DFT results

Formula, Symmetry, Method, Result
La3NiO6, #10, r2SCAN+U, volume of the conventional unit cell 149.0 Å³; number of formula units Z 1
BaLi4MgSi2, #25, PBEsol, volume of the conventional unit cell (Z = 1) 163.6 Å³
ReS4Sn, #160, r2SCAN+rVV10, volume of the conventional unit cell (hexagonal axes) 364.5 Å³; number of formula units Z 3
AcGdNa2Te4, #66, r2SCAN+rVV10, volume of the conventional unit cell 1080 Å³; number of formula units Z 4; volume per atom 33.75 Å³